Computed values

Calculations on the (210) surface plane of tetragonal ordered Ga0.5Al0.5P (space group P-4m2) with r2SCAN+rVV10 yield an E_surf of 1.37 J/m².
Calculations on nickel on the copper site in lapieite (CuNiSbS3) (at the defect's most favorable μ limit) with r2SCAN with HSE06 band edges yield a formation energy at the VBM for charge state +1 of -0.38 eV, a formation energy at the VBM for charge state 0 of 0.33 eV and a formation energy at the VBM for charge state -1 of 1.41 eV.
Calculations on interstitial hafnium in orthorhombic BaHfF6 (barium hexafluorohafnate) (space group Cmme) with r2SCAN with HSE06 band edges (remark: further charges may be stable) yield a luminescence band width at 300 K for capture of a hole by the defect with charge +3 of 0.82 eV.
With r2SCAN+U, we obtain for orthorhombic MnV2SbO8 (space group Cmmm) a ΔE_hull of 22 meV/atom, a ρ of 5.45 g/cm3 and a DFT+SOC formation energy of -2.151 eV atom⁻¹.
With r2SCAN + spin-orbit coupling, we obtain for electrons as charge carriers in orthorhombic Ca2BN2F (space group Pnma) a (S²σ/τ)_max at T = 300 K of 12 ×10¹⁰ W/(m K² s), a (S²σ/τ)_max at T = 600 K of 32 ×10¹⁰ W/(m K² s) and a (S²σ/τ)_max at T = 900 K of 51 ×10¹⁰ W/(m K² s).
Calculations on Pd5AlP (space group P4/mmm) with r2SCAN meta-GGA yield a ρ of 9.55 g/cm3, a decomposition energy (negative if stable) of -31 meV/atom, a cohesion energy of 4.60 eV atom⁻¹ and a density of states at the Fermi level of 0.13 per eV per atom.
With r2SCAN meta-GGA, we obtain for rhombohedral Ba3RhPt6B2 (space group R-3m) an electric field gradient V_zz at Rh of -7.84 ×10²¹ V/m², an EFG asymmetry parameter η at the Rh site of 0.00 and an EFG asymmetry parameter η at the B site of 0.00.
Calculations on C12H18NiO4 (space group P-1) with r2SCAN+rVV10 shifted to the HSE06 gap yield a static refractive index n(0) of 1.72, an electronic contribution to the dielectric constant of 2.95, a refractive index at 589 nm of 1.75, a zero-frequency electronic birefringence Δn(0) of 0.315, a Δn(589 nm) of 0.350 and an Abbe value of 27.
With MACE-MPA-0+D3(BJ) (machine-learned potential), we obtain for trigonal PtSn2S5Se (space group P3m1) a bulk elastic modulus of 46 GPa.
Calculations on Ccce AuSn4(001)/I4_1/amd ZrSiO4(100) with r2SCAN+rVV10 with HSE06 band edges (remark: this method failed a lab check: a barrier's change between two metals on one substrate) yield a φ_Bn of 1.90 eV and a φ_Bp of 4.59 eV.
With r2SCAN+U, we obtain for NiSiF6 (space group P-31c) an E(VB) − E(VB−1) in the spin channel of the valence-band maximum of 0.00 eV.
With r2SCAN with HSE06 band edges, we obtain for hafnium on the potassium site in hexagonal K2HfH6 (space group P-62m) (equilibrated with the crystal's decomposition phases) a formation energy at the VBM for charge state +3 of -5.38 eV, a formation energy at the VBM for charge state +2 of -2.77 eV, a formation energy at the VBM for charge state +1 of 0.59 eV, a formation energy at the VBM for charge state 0 of 4.10 eV, a formation energy at the VBM for charge state -1 of 8.48 eV and a formation energy at the VBM for charge state -2 of 13.73 eV.
With r2SCAN+rVV10, we obtain for monoclinic Ag2BiSnTe4 (space group P2/m) (remark: metallic, and in good metals electrons carry most of the heat) a B/G of 2.42, a compressional wave velocity of 3.39 km s⁻¹, a transverse sound velocity of 1.75 km s⁻¹, an average sound velocity of 1.96 km s⁻¹, a T_D of 192 K and a κ_ph,min of 0.41 W/(m K).
Calculations on monoclinic Y6PdAs2Se3 (space group C2/m) with r2SCAN meta-GGA yield a free-carrier plasma frequency of 2.44 eV, a √⟨v_F²⟩ of 3.36 ×10⁵ m/s, an interconnect figure of merit ρλ of 30.4 ×10⁻¹⁶ Ω m², a minimum plasma frequency of 1.92 eV, a largest principal value of ω_p of 2.83 eV and a product of bulk resistivity and mean free path (ρ_0λ) along the optimal axis of 25.4 ×10⁻¹⁶ Ω m².
With r2SCAN meta-GGA, we obtain for trigonal TaCrGaC (space group P-3m1) an antiferromagnetic transition temperature of 725 K, a mean-field estimate of the ordering temperature of 1220 K and a magnon band width of 420 meV.
Calculations on cubic La3GaI3 (space group I4_132) with r2SCAN+rVV10 (remark: metallic, and in good metals electrons carry most of the heat) yield a B/G of 1.75, a compressional wave velocity of 3.17 km s⁻¹, a transverse sound velocity of 1.81 km s⁻¹, an average sound velocity of 2.01 km s⁻¹, a T_D of 180 K and a κ_ph,min of 0.34 W/(m K).
Calculations on monoclinic Rh3PdB2 (space group Pm) with r2SCAN meta-GGA yield a per-atom electron population of the occupied Rh(4d) states of 8.2, an occupied Rh 4d band center relative to the Fermi level of -2.69 eV, a per-atom electron population of the occupied Pd(4d) states of 9.1, an occupied Pd 4d band center relative to the Fermi level of -3.29 eV, a per-atom electron population of the occupied B(2p) states of 2.3 and an occupied B 2p band center relative to the Fermi level of -4.43 eV.
Calculations on a neutral Co-on-Mg antisite in MgRhCoSi (space group F-43m) (32-atom cell) with MS-B86bl yield a density of states within about 0.4 eV of the Fermi energy of 0.388 states/eV per atom, a degree of spin polarisation around E_F of 34.46 %, a net magnetic moment of the simulation cell (spin only) of 7.186 μ_B and a maximum site-projected spin moment of 2.029 μ_B.
Calculations on tetragonal V3Nb2Al (space group P4/mmm) with r2SCAN meta-GGA yield an elastic constant C33 of 273.8 GPa, an elastic constant C44 of 24.02 GPa, a Poisson's ratio ν_H in the Hill approximation of 0.380, a longitudinal sound speed in the polycrystalline material of 5.824 km s⁻¹, a polycrystalline shear wave velocity of 2.564 km s⁻¹ and an elastic-constant Debye temperature T_D of 347.4 K.
With r2SCAN meta-GGA, we obtain for Zr6NiGa2 (space group P-62m) a relative change in magnetic moment per unit volumetric strain, (dM/M)/(dV/V) of 6.58 and a K of 113 GPa.
With r2SCAN0, we obtain for rhombohedral AlAsO3 (aluminium arsenite) (space group R-3) a magnetic moment of 0.00 μB per atom.
Calculations on triclinic InSe3 (space group P1) with r2SCAN+rVV10 yield a ΔE_hull of 63 meV/atom, a cohesion energy of 3.05 eV atom⁻¹ and a ρ of 5.05 g/cm3.
With r2SCAN meta-GGA, we obtain for monoclinic Ti2Ta4In3C3 (space group C2/c) a per-atom electron population of the occupied Ti(3d) states of 2.9, an occupied Ti 3d band center relative to the Fermi level of -2.57 eV, a per-atom electron population of the occupied Ta(5d) states of 3.9, an occupied Ta 5d band center relative to the Fermi level of -3.43 eV, a per-atom electron population of the occupied In(5s) states of 1.1 and an occupied In 5s band center relative to the Fermi level of -6.17 eV.
Calculations on trigonal Ti5VAl2C4 (space group P3m1) with HSE06 hybrid DFT yield a calculated E_g of 0.00 eV.